## hexagonal Tl$_{2}$AgAuTe$_{2}$ in P$\bar{6}$m2, No. 187
r2SCAN+rVV10 results
solar absorptivity of the opaque material: 60 %
T$_{vis}$ of a 10 nm film: 28 %
spectral width of the hyperbolic regime: 0.00 eV
mean imaginary dielectric constant ε₂ due to interband transitions at wavelengths of 800 to 2500 nm: 5.3

## tetragonal CaPtGa$_{6}$ in P4/mmm, No. 123, Co-on-Pt substitution (CoPt), 1 out of 4
HSE06 results
density of states N(E) averaged over approximately E$_{F}$ ± 0.4 eV: 0.250 states/eV per atom

## orthorhombic Ba$_{2}$LaInSe$_{5}$ in Cmc2$_{1}$, No. 36
HSE06 results
calculated direct band gap: 1.91 eV
calculated E$_{g}$ (with SOC): 1.82 eV

## Ho(OH)2Cl in P21/m
r2SCAN+rVV10 results
remark: 4f levels left out
energy above hull (E$_{hull}$): 0.0 meV per atom
volumetric mass density: 5.67 g/cc

## tetragonal K$_{3}$PtH$_{5}$ in P4/mbm, No. 127, n-type carriers
r2SCAN + spin-orbit coupling results
Seebeck coefficient α for a doping density of 1e+18/cm³ at room temperature: -648 μV K⁻¹
Seebeck coefficient α for a doping density of 1e+19/cm³ at room temperature: -450 μV K⁻¹
Seebeck coefficient α for a doping density of 1e+20/cm³ at room temperature: -256 μV K⁻¹
Seebeck coefficient α for a doping density of 1e+21/cm³ at room temperature: -82 μV K⁻¹

## monoclinic LiAlSi$_{2}$O$_{6}$ in C2/c, No. 15
rVV10 results
C$_{33}$: 261 GPa
C$_{44}$: 95.1 GPa
C$_{66}$: 70.9 GPa

## CsTlSnSe2 in C2/m
r2SCAN+rVV10 results
EFG tensor eigenvalue V$_{zz}$ for Sn: -18.4 ×10²¹ V/m²
electric field gradient asymmetry η at the tin nucleus: 0.13

## rhombohedral Rb$_{3}$Sc$_{2}$Cl$_{9}$ in R$\bar{3}$c, No. 167
r2SCAN+rVV10 results
ratio of bulk modulus to shear modulus: 2.37
longitudinal sound velocity v$_{L}$: 3.29 km s⁻¹
transverse wave speed c$_{T}$: 1.71 km s⁻¹
Debye velocity: 1.92 km s⁻¹
Θ$_{D}$: 189 K
minimum lattice thermal conductivity: 0.41 W/(m·K)

## Ni2HfGa in Fm-3m
MS2 results
net magnetic moment μ: 0.00 Bohr magnetons per atom

## Fe3GaSn2 in P6/mmm
r²SCAN results
shear modulus: 63 GPa
Young's modulus: 157 GPa

## w-AlN, C–Hf defect pair (CN–HfAl)
HSE06 results
total magnetic moment in charge state +3: 1 μB
total magnetic moment in charge state +1: 1 μB
total magnetic moment in charge state 0: 0 μB
total magnetic moment in charge state -1: 1 μB

## tetragonal AgGa$_{4}$AlS$_{8}$ in P$\bar{4}$2m, No. 111
r²SCAN results
calculated direct gap E$_{g}$,dir: 1.918 eV

## orthorhombic Ir$_{5}$Rh$_{4}$(001) surface in Immm, No. 71, 22.8 Å thick layer
HISS results
electron work function: 5.79 eV

## orthorhombic Ba$_{4}$BiI$_{5}$ in Immm, No. 71
r2SCAN+rVV10 results
C$_{11}$: 33.1 GPa
C$_{12}$: 15.2 GPa
C$_{13}$: 10.6 GPa
C$_{22}$: 30.7 GPa
C$_{23}$: 6.9 GPa
C$_{33}$: 45.4 GPa

## LiMnPaS4 in Imma
HSE06 results
calculated band gap: 2.00 eV

## mitscherlichite (K$_{2}$CuCl$_{4}$·2H$_{2}$O)
HSE06 results
calculated band gap: 3.39 eV

## monoclinic NiPdGaF$_{6}$ in C2/c, No. 15, evaluated at temperature T = 300 K
r2SCAN+U results
κ$_{ph}$: 3.1 W/(m·K)
lattice thermal conductivity without isotope scattering: 3.1 W/(m·K)
lattice thermal conductivity of a polycrystal with 100 nm grains: 2.4 W/(m·K)
thermal diffusivity of the lattice: 1.2 mm²/s
isochoric volumetric heat capacity: 2.63 MJ/(m³ K)
heat-capacity-weighted anharmonic linewidth-to-frequency ratio in percent: 2.3

## KMnF2Cl2 in P4/mmm
r²SCAN results
density of states N(E) averaged over approximately E$_{F}$ ± 0.2 eV: 0.134 states/eV per atom
spin polarisation near the Fermi level: 100 %
largest on-site spin moment: 3.860 μB

## Ag5(AsO4)Se in P4/nmm
r²SCAN results
m$_{h}$ (∥ ab): 0.61 mₑ
hole effective mass along c: 1.4 mₑ

## orthorhombic U$_{3}$O$_{8}$ in Ama2, No. 40
r2SCAN+U results
bulk modulus K: 155 GPa

## monoclinic Li$_{2}$CuSbS$_{4}$ in Pc, No. 7, (001) biaxial strain, ε = -1%
r²SCAN results
lattice parameter along the a axis: 6.309 Å
unit-cell edge length b: 6.625 Å
unit-cell edge length c: 10.13 Å
volumetric mass density: 3.274 g/cc
average nearest-neighbor distance ⟨d$_{NN}$⟩: 2.329 Å
shortest center-to-vertex distance in the S coordination polyhedron: 2.275 Å

## rhombohedral Gd$_{6}$MoO$_{12}$ in R$\bar{3}$, No. 148, evaluated at temperature T = 300 K
r²SCAN results
lattice thermal conductivity along the a axis: 3.0 W/(m·K)
κ$_{lat}$ (b axis): 3.0 W/(m·K)
c-axis lattice thermal conductivity: 3.8 W/(m·K)

## tetragonal Rb$_{2}$MnSnS$_{4}$ in I$\bar{4}$, No. 82
r2SCAN+rVV10 results
electron effective mass m*: 2.00 mₑ

## monoclinic HfZrB in P2/c, No. 13, 2:2 superlattice
PBEsol results
density of states N(E) averaged over approximately E$_{F}$ ± 0.4 eV: 0.623 states/eV per atom